Computed values

At the r2SCAN+rVV10 level, ScPdSi (P-62m, hexagonal) shows a volume of the unit cell (Z = 3) of 145.9 Å³.

At the DFT (r2SCAN) level, Sc3Au4Ga7 (C2/m) shows a unit cell volume (Z = 2) of 498.4 Å³.

At the PBE+D3(BJ) level, In4SbAs3 (P-43m, cubic) shows a conventional cell volume of 243.4 Å³ and a number of formula units Z of 1.

At the MACE-MPA-0 (machine-learned potential) level, GePbCSn (P3m1) shows a unit cell volume (8 atoms) of 180.7 Å³.